r²SCAN predicts that NbTaMo4 [Cmmm] has a unit-cell volume (12 atoms) of 196.0 Å³ and a volume per atom of 16.34 Å³.
MACE-MPA-0+D3(BJ) (machine-learned potential) gives GeSbTe3 [R-3, #148] a unit-cell volume (hexagonal axes) of 932.1 Å³, a number of atoms in the cell of 30 and a volume per atom of 31.07 Å³.